At the r2SCAN+rVV10 level, Sb<sub>4</sub>Te<sub>3</sub> (P-3m1) shows a mass per unit volume of 6.41 g/cc, an energy above the convex hull of competing phases of 3 meV per atom, an E<sub>coh</sub> of 2.76 eV per atom and a D(E<sub>F</sub>) of 0.04 per eV per atom.

According to r²SCAN, YGa5AlN7 (R3m) has a mass per unit volume of 6.687 g/cc, a mean nearest-neighbour (NN) spacing of 2.134 Å, a lattice parameter a of 3.052 Å, a lattice parameter c of 51.95 Å and an average of the 6 shortest interatomic distances from the Ga site of 2.137 Å.